First-principles data

compound, theory, energy above hull [meV/atom], cohesive energy [eV/atom], states at Fermi level [per eV per atom], unenhanced Sommerfeld coefficient [mJ/(mol K²)], density [g/cm³]
skutterudite EuRu4P12, r²SCAN, 0.0, 4.72, 0.20, 8.2, 5.87